Within r2SCAN meta-GGA, rhombohedral ordered ZrAs₀.₇₅P₀.₂₅ in R-3m, rhombohedral is found to have a volume of 19.9 Å3/atom.
Within r2SCAN and r2SCAN+rVV10, AgIn5Te8 in P-42m is found to have a maximum Pockels coefficient r_max of 8.17 pm/V, a maximum electro-optic figure of merit n³r of 234 pm/V and a maximum electro-optic figure of merit n³r/ε (ε along the field) of 18.7 pm/V.